{"compound": "InPd9La2", "space_group": "Cmmm, orthorhombic", "method": "r2SCAN", "EFG tensor eigenvalue V_zz for La [×10²¹ V/m²]": 11.9, "EFG asymmetry (La)": 0.07, "magnitude of the La quadrupole coupling constant [MHz]": 59.3, "highest nuclear quadrupole resonance frequency of lanthanum [MHz]": 12.7, "EFG tensor eigenvalue V_zz for In [×10²¹ V/m²]": 16.1, "EFG asymmetry (In)": 0.89}
{"compound": "Bi2ZnCa2", "space_group": "P2_1/c, monoclinic", "method": "r²SCAN+rVV10", "EFG tensor eigenvalue V_zz for Zn [×10²¹ V/m²]": 5.41, "EFG asymmetry (Zn)": 0.43, "magnitude of the Zn quadrupole coupling constant [MHz]": 16.0, "highest nuclear quadrupole resonance frequency of zinc [MHz]": 4.63}
{"compound": "RhNi4Ca2As3", "space_group": "P-4m2, tetragonal", "method": "r2SCAN", "EFG tensor eigenvalue V_zz for Ca [×10²¹ V/m²]": -0.67, "EFG asymmetry (Ca)": 0.50, "magnitude of the Ca quadrupole coupling constant [MHz]": 0.664, "highest nuclear quadrupole resonance frequency of calcium [MHz]": 0.139, "EFG tensor eigenvalue V_zz for Rh [×10²¹ V/m²]": 1.87, "EFG asymmetry (Rh)": 0.00}
{"compound": "SnAu3Ba4", "space_group": "Pmm2, orthorhombic", "method": "r2SCAN", "EFG tensor eigenvalue V_zz for Sn [×10²¹ V/m²]": -15.4, "EFG asymmetry (Sn)": 0.07}
{"compound": "In2YLa", "space_group": "Pmmm, orthorhombic", "method": "r2SCAN", "EFG tensor eigenvalue V_zz for In [×10²¹ V/m²]": -11.0, "EFG asymmetry (In)": 0.19, "magnitude of the In quadrupole coupling constant [MHz]": 206, "highest nuclear quadrupole resonance frequency of indium [MHz]": 34.2}
{"compound": "NiMnSrP2", "space_group": "I-4m2, tetragonal", "method": "r2SCAN", "EFG tensor eigenvalue V_zz for Sr [×10²¹ V/m²]": -1.55, "EFG asymmetry (Sr)": 0.00, "magnitude of the Sr quadrupole coupling constant [MHz]": 11.4, "highest nuclear quadrupole resonance frequency of strontium [MHz]": 1.90, "EFG tensor eigenvalue V_zz for Mn [×10²¹ V/m²]": 3.57, "EFG asymmetry (Mn)": 0.00}
{"compound": "LiSrAlF6 (LiSAF)", "space_group": "P2_1/c, monoclinic", "method": "r2SCAN", "EFG tensor eigenvalue V_zz for Li [×10²¹ V/m²]": 0.098, "EFG asymmetry (Li)": 0.97, "magnitude of the Li quadrupole coupling constant [MHz]": 0.094, "highest nuclear quadrupole resonance frequency of lithium [MHz]": 0.054, "EFG tensor eigenvalue V_zz for Sr [×10²¹ V/m²]": -5.91, "EFG asymmetry (Sr)": 0.97}
{"compound": "K7ZrP4", "space_group": "Pmn21", "method": "r²SCAN+rVV10", "EFG tensor eigenvalue V_zz for Zr [×10²¹ V/m²]": 1.50, "EFG asymmetry (Zr)": 0.72, "magnitude of the Zr quadrupole coupling constant [MHz]": 6.37, "highest nuclear quadrupole resonance frequency of zirconium [MHz]": 1.76}